We ran r²SCAN on P-site S adjacent to a Ga vacancy in gallium phosphide and found that its lowest energy found relative to the nearest-neighbour configuration for defects 4.52 Å apart in charge state -2 is 0.82 eV.
We ran r²SCAN on LaCuO₃ (Ama2) (at a temperature of 300 K) and found that its frequency below which phonons contribute 50% of κL in 100 nm grains is 80 cm^-1 and its frequency below which phonons contribute 90% of κL in 100 nm grains is 218 cm^-1.
We ran DD-RSH-CAM on Se vacancy in AgGaSiSe4 (I-4) and found that its (2+/0) CTL above the VBM is 0.85 eV, its (2+/0) CTL below the CBM is 2.24 eV, its acceptor ionization energy (0/−) is 1.78 eV, its (0/−) CTL below the CBM is 1.31 eV, its (−/2−) CTL above the VBM is 2.29 eV and its (−/2−) CTL below the CBM is 0.80 eV.
We ran PBEsol on BaCa₂Cu₂Ga₂ (R3̄m) and found that its near-Fermi-level density of states (DOS, window half-width ≈ 0.2 eV) is 0.752 states/eV per atom.